DFT results

VCr3Ni3 [P21/m] was studied in r²SCAN, where its net magnetic moment equals 0.00 μB per formula unit.

BiRb4As3 [C2221] was studied in r²SCAN+rVV10, where its total magnetic moment per formula unit equals 0.00 μB.

MgGaB3 [R-3m] was studied in r²SCAN, where its total magnetic moment per formula unit equals 0.00 Bohr magnetons.

Within r²SCAN, Mo3Cr3ZrP4 [P-6m2] (remark: another spin order may be lower) is found to have a total magnetic moment of 8.21 μB/formula unit.

Within DFT-LDA, Ni4Pt2FeCr [Pmmm] (remark: another spin order may be lower) is found to have a total magnetic moment per formula unit of 5.98 Bohr magnetons.

SnPd5P [P4/mmm] was studied in r²SCAN, where its total magnetic moment equals 0.00 μB per formula unit.

Within r²SCAN, Ta4Si3 [P6/mmm] is found to have a magnetic moment of 0.00 μB per formula unit.

Fe2BeSi [I4/mmm] was studied in r²SCAN, where its total magnetic moment per formula unit equals 0.00 μB.

Mg5Ca7Te4O24 [P2] was studied in r²SCAN, where its magnetic moment equals 0.00 μB per formula unit.

ReW7Mg23AgO48 [P1] was studied in r²SCANh, where its total magnetic moment per formula unit equals 0.00 μB.

MgNa2S2 [Ibam] was studied in HSE, where its magnetic moment equals 0.00 μB per formula unit.

Within GGA-PBEsol, VLi4H4 [I4/m] (remark: not the ground state) is found to have a total spin moment of 3.00 μB/formula unit.

Within r²SCAN, VLi6KO6 [R-3m] is found to have a total spin moment of 0.00 μB/formula unit.

MoRh2O6 [P42/mnm] was studied in r²SCAN, where its magnetic moment equals 0.00 μB per formula unit.

ReK2Cl2F4 [P21] was studied in r²SCAN, where its magnetic moment equals 0.00 μB/formula unit.

As2PoSe2 [R-3m] was studied in r²SCAN+D4, where its total magnetic moment equals 0.00 μB/formula unit.

Within r²SCAN, Fe2Na3O2S2 [C2/c] is found to have a net moment per formula unit of 0.00 μB.

PtPdCsS3 [C2/m] was studied in r²SCAN+rVV10, where its total magnetic moment per formula unit equals 0.00 μB.

Within r²SCAN+U, UMnHg2O6 [C2] is found to have a total magnetic moment per formula unit of 0.00 Bohr magnetons.

VMn3Ir4 [Pmmm] was studied in r²SCAN, where its total spin moment equals 0.00 μB/formula unit.

Within r²SCAN+U+rVV10, Fe2OCl4 [Cmc21] is found to have a total magnetic moment per formula unit of 0.00 Bohr magnetons.

Within DFT-LDA, CeOTe [P3m1] is found to have a total spin moment of 0.05 μB per formula unit.

CrMnHfO6 [P312] was studied in HSE (remark: another spin order may be lower), where its magnetic moment equals 5.00 μB/formula unit.

LuSe2S [Cmcm] was studied in vdW-DF3-opt2, where its net magnetic moment equals 0.00 μB/formula unit.

HgTb [Pm-3m] was studied in r²SCAN (remark: 4f moments left out), where its magnetic moment equals 0.00 μB/formula unit.

Within r²SCAN+U, VO [Pmmn] is found to have a total spin moment of 0.00 μB per formula unit.

Y3AsS2 [Immm] was studied in GGA-PBEsol, where its magnetic moment equals 0.00 μB/formula unit.

Within r²SCAN+rVV10, Sc3YO6 [P21/m] is found to have a magnetic moment of 0.00 μB per formula unit.

Within DFT-LDA, CuUAs2 [P4/nmm] (remark: other calculations of this phase find no net moment) is found to have a total spin moment of 2.02 μB per formula unit.

Within r²SCAN, Ta3CsSe3 [P63/m] is found to have a magnetic moment per formula unit of 0.00 μB.

Within PBEsol+SOC, Co2FeLa [R-3m] (remark: other calculations of this phase find no net moment) is found to have a magnetic moment of 3.84 μB per formula unit.

InPt4Gd [F-43m] was studied in r²SCAN (remark: the magnetic order is undecided), where its total magnetic moment per formula unit equals 7.09 μB.